Simulation summary

* Fe2Ga2O5 (P-3m1): rVV10 volume of the conventional unit cell (Z = 1) 102.7 Å³
* C<sub>11</sub>H<sub>20</sub>AuClN<sub>4</sub>O (P-1): r²SCAN+rVV10 volume of the conventional unit cell 691.6 Å³, number of atoms in the cell 76
* Ga4AlSb3As2 (Imm2): r2SCAN unit cell volume 527.5 Å³, number of formula units Z 2
* Rb<sub>2</sub>Li<sub>2</sub>SeTe (P4mm): PET-OMAD-S (machine-learned potential) unit cell volume 171.2 Å³, number of formula units Z 1
* ZnPd(CN)4 (P42/mcm): r2SCAN volume of the unit cell (20 atoms) 387.4 Å³
* Mo<sub>3</sub>TiS<sub>7</sub>Te (Pm): optPBE-vdW volume of the unit cell 239.5 Å³, number of atoms in the cell 12, volume per atom 19.96 Å³
* PtCoOSe (R3m): optB88-vdW conventional cell volume (hexagonal axes) 170.6 Å³, number of formula units Z 3
* Zn2TeS (Cm): r²SCAN+rVV10 volume of the conventional unit cell 374.6 Å³, number of formula units Z 4, volume per atom 23.41 Å³